NaLi3SiO4 (space group I41/a, no. 88), Si vacancy defect (Vac_Si) by HSE06 (remark: further charges may be stable) -> transition level ε(1+/2+) measured from the VBM 1.54 eV, transition level ε(1+/2+) measured down from the CBM 4.94 eV, transition level ε(0/1+) measured from the VBM 1.77 eV, transition level ε(0/1+) measured down from the CBM 4.70 eV, transition level ε(2-/0) measured from the VBM 3.20 eV, transition level ε(2-/0) measured down from the CBM 3.27 eV
LiBO2 (space group I-42d), interstitial O by HSE06 -> transition level ε(1+/2+) measured from the VBM 0.25 eV, transition level ε(1+/2+) measured down from the CBM 8.96 eV, transition level ε(0/1+) measured from the VBM 1.53 eV, transition level ε(0/1+) measured down from the CBM 7.69 eV, transition level ε(2-/0) measured from the VBM 4.99 eV, transition level ε(2-/0) measured down from the CBM 4.22 eV
ordered Mg0.2Zn0.8Se (space group P3m1, no. 156), Zn vacancy defect (Vac_Zn), 1b position, fractional coordinates 1/3, 2/3, 0.7 by HSE06 (remark: further charges may be stable) -> transition level ε(0/2+) measured from the VBM 0.52 eV, transition level ε(0/2+) measured down from the CBM 1.99 eV, transition level ε(1-/0) measured from the VBM 0.60 eV, transition level ε(1-/0) measured down from the CBM 1.91 eV, transition level ε(2-/1-) measured from the VBM 0.90 eV, transition level ε(2-/1-) measured down from the CBM 1.61 eV
CuScSb2S5 (space group Cmc21), Sb vacancy, site 4a at 0 0.35 0.78 by HSE06 -> transition level ε(3-/1-) measured from the VBM 0.75 eV, transition level ε(3-/1-) measured down from the CBM 0.83 eV
β-GeS2 (space group P21/c, no. 14), Ge self-interstitial (Ge_i) by r2SCAN+rVV10 with HSE06 band edges (remark: further charges may be stable) -> transition level ε(0/2+) measured from the VBM 1.47 eV, transition level ε(0/2+) measured down from the CBM 2.00 eV, transition level ε(2-/0) measured from the VBM 3.01 eV, transition level ε(2-/0) measured down from the CBM 0.46 eV
ordered CdSiAs0.5P1.5 (space group C2, no. 5), In atom occupying a Cd lattice site (In_Cd) by r2SCAN with HSE06 band edges -> transition level ε(0/1+) measured from the VBM 1.88 eV, transition level ε(0/1+) measured down from the CBM 0.03 eV
SrAgAsO4 (space group Cmcm, no. 63), La atom occupying a Sr lattice site (La_Sr) by r2SCAN with HSE06 band edges -> transition level ε(0/1+) measured from the VBM 3.07 eV, transition level ε(0/1+) measured down from the CBM 0.06 eV, transition level ε(1-/0) measured from the VBM 3.09 eV, transition level ε(1-/0) measured down from the CBM 0.03 eV
ordered AgAlTe1.5Se0.5 (space group C2, no. 5), Se antisite on the Al site (Se_Al) by r2SCAN+rVV10 with HSE06 band edges -> transition level ε(1-/0) measured from the VBM 0.85 eV, transition level ε(1-/0) measured down from the CBM 1.22 eV, transition level ε(2-/1-) measured from the VBM 1.66 eV, transition level ε(2-/1-) measured down from the CBM 0.41 eV, transition level ε(3-/2-) measured from the VBM 1.69 eV, transition level ε(3-/2-) measured down from the CBM 0.38 eV
K2HfH6 (space group P-62m), Co on Hf's site by DD-RSH-CAM (remark: further charges may be stable) -> transition level ε(1-/0) measured from the VBM 4.00 eV, transition level ε(1-/0) measured down from the CBM 2.13 eV, transition level ε(2-/1-) measured from the VBM 4.75 eV, transition level ε(2-/1-) measured down from the CBM 1.38 eV
ordered Mg0.5Cd0.25Zn0.25O (space group I-42m, no. 121), N atom occupying an O lattice site (N_O) by HSE06 -> transition level ε(0/1+) measured from the VBM 0.67 eV, transition level ε(0/1+) measured down from the CBM 2.31 eV, transition level ε(1-/0) measured from the VBM 2.14 eV, transition level ε(1-/0) measured down from the CBM 0.85 eV
AgTaO3 (space group R-3c, no. 167), Ta self-interstitial (Ta_i) by HSE06 -> transition level ε(4+/5+) measured from the VBM 2.93 eV, transition level ε(4+/5+) measured down from the CBM 0.45 eV, transition level ε(3+/4+) measured from the VBM 3.12 eV, transition level ε(3+/4+) measured down from the CBM 0.25 eV
chalcopyrite In0.5Ga0.5As, Si atom occupying a Ga lattice site (Si_Ga) by r2SCAN+rVV10 with HSE06 band edges (remark: further charges may be stable) -> transition level ε(0/1+) measured from the VBM 0.86 eV, transition level ε(0/1+) measured down from the CBM 0.00 eV
CaGeO3 wollastonite (space group P-1), F on O's site, site 2i at 0.23 0.64 0.54 by HSE06 -> transition level ε(1-/1+) measured from the VBM 3.68 eV, transition level ε(1-/1+) measured down from the CBM 1.81 eV
PtP2S6 (space group C2, no. 5), F atom occupying a S lattice site (F_S), Wyckoff 4c, x = 0.24, y = -0.0, z = 0.76 by r2SCAN+rVV10 with HSE06 band edges -> transition level ε(0/1+) measured from the VBM 0.67 eV, transition level ε(0/1+) measured down from the CBM 1.24 eV, transition level ε(1-/0) measured from the VBM 1.70 eV, transition level ε(1-/0) measured down from the CBM 0.21 eV
Ag2HgGeS4 (space group I-42m), Cr on Ge's site by r2SCAN with HSE06 band edges -> transition level ε(0/1+) measured from the VBM 0.41 eV, transition level ε(0/1+) measured down from the CBM 0.82 eV
dehydroxylated pyrophyllite (Al2Si4O11) (space group P-1), F on O's site, site 1a at 0 0 0 by r2SCAN+rVV10 with HSE06 band edges (remark: further charges may be stable) -> transition level ε(1-/1+) measured from the VBM 4.85 eV, transition level ε(1-/1+) measured down from the CBM 1.27 eV
NaPr(SeO4)2 (space group P-1), N on O's site, site 2i at 0.27 0.8 0.98 by HSE06 (remark: further charges may be stable; 4f levels left out) -> transition level ε(1-/0) measured from the VBM 3.68 eV, transition level ε(1-/0) measured down from the CBM 2.10 eV
SrZn2Sb2 (space group P-3m1, no. 164), Sb vacancy defect (Vac_Sb) by HSE06 (remark: further charges may be stable) -> transition level ε(0/1+) measured from the VBM 0.38 eV, transition level ε(0/1+) measured down from the CBM 0.00 eV
Hf3N4 (space group C2/m, no. 12), Ta atom occupying a Hf lattice site (Ta_Hf), Wyckoff 4i, at 0.23 0 0.73 in direct coordinates by HSE06 (remark: further charges may be stable) -> transition level ε(0/1+) measured from the VBM 1.89 eV, transition level ε(0/1+) measured down from the CBM 0.00 eV
monoclinic HfO2 (space group P21/c), Mg on Hf's site next to Sn on Hf's site by HSE06 -> transition level ε(2-/0) measured from the VBM 1.44 eV, transition level ε(2-/0) measured down from the CBM 4.25 eV, transition level ε(4-/2-) measured from the VBM 4.79 eV, transition level ε(4-/2-) measured down from the CBM 0.90 eV
SmOF (space group R-3m, no. 166), O antisite on the F site (O_F) by r2SCAN with HSE06 band edges (remark: 4f levels left out) -> transition level ε(1-/0) measured from the VBM 1.12 eV, transition level ε(1-/0) measured down from the CBM 5.12 eV
CuGaOS (space group P21/c, no. 14), Cu antisite on the Ga site (Cu_Ga) by HSE06 -> transition level ε(2-/1-) measured from the VBM 1.24 eV, transition level ε(2-/1-) measured down from the CBM 0.09 eV
Sr2MgH6 (space group P-3m1, no. 164), H self-interstitial (H_i) by HSE06 -> transition level ε(1-/1+) measured from the VBM 2.48 eV, transition level ε(1-/1+) measured down from the CBM 1.24 eV
La3GaO6 (space group Cmc21, no. 36), Ga self-interstitial (Ga_i) by HSE06 (remark: further charges may be stable) -> transition level ε(1+/3+) measured from the VBM 3.08 eV, transition level ε(1+/3+) measured down from the CBM 2.40 eV
BaSnF6 (space group R-3), Sn on Ba's site by r2SCAN with HSE06 band edges (remark: further charges may be stable) -> transition level ε(0/2+) measured from the VBM 2.89 eV, transition level ε(0/2+) measured down from the CBM 4.96 eV
4H-SiC (space group P63mc, no. 186), B–Be defect pair (B_C–Be_Si) by HSE06 (remark: B_C–Be_Si(+3) can rearrange into a lower defect; B_C–Be_Si(+2) can rearrange into a lower defect; B_C–Be_Si(+2) has rearranged away from the named sites; B_C–Be_Si can rearrange into a lower defect) -> transition level ε(2+/3+) measured from the VBM 0.29 eV, transition level ε(2+/3+) measured down from the CBM 2.85 eV
alpha-Al2O3, Cl–Zr defect pair (Cl_O–Zr_Al) by PBE0 (remark: Cl_O–Zr_Al(-1) has rearranged away from the named sites; the host may rearrange around Cl_O–Zr_Al(-1)) -> transition level ε(1-/0) measured from the VBM 7.74 eV
kotoite (Mg3(BO3)2), O self-interstitial (O_i) by r2SCAN with HSE06 band edges -> transition level ε(0/1+) measured from the VBM 1.15 eV, transition level ε(0/1+) measured down from the CBM 6.12 eV, transition level ε(2-/0) measured from the VBM 3.49 eV, transition level ε(2-/0) measured down from the CBM 3.78 eV
huntite (CaMg3(CO3)4), Al atom occupying a Mg lattice site (Al_Mg) by HSE06 -> transition level ε(0/1+) measured from the VBM 5.78 eV, transition level ε(0/1+) measured down from the CBM 1.26 eV, transition level ε(1-/0) measured from the VBM 6.07 eV, transition level ε(1-/0) measured down from the CBM 0.97 eV, transition level ε(2-/1-) measured from the VBM 6.23 eV, transition level ε(2-/1-) measured down from the CBM 0.80 eV
Bi4Se3S3 (space group Pmc21), N on S's site, site 2a at 0 0.31 0.87 by r2SCAN+rVV10 with HSE06 band edges (remark: further charges may be stable) -> transition level ε(1-/3+) measured from the VBM 0.63 eV, transition level ε(1-/3+) measured down from the CBM 1.05 eV
SrCaMgSbAs (space group Cmc21, no. 36), Li atom occupying a Sr lattice site (Li_Sr) by HSE06 -> transition level ε(1-/0) measured from the VBM 0.05 eV, transition level ε(1-/0) measured down from the CBM 1.51 eV
YAlO3 (space group Pnma), interstitial Al by DD-RSH-CAM (remark: further charges may be stable) -> transition level ε(2+/3+) measured from the VBM 5.79 eV, transition level ε(2+/3+) measured down from the CBM 3.15 eV, transition level ε(1+/2+) measured from the VBM 5.83 eV, transition level ε(1+/2+) measured down from the CBM 3.10 eV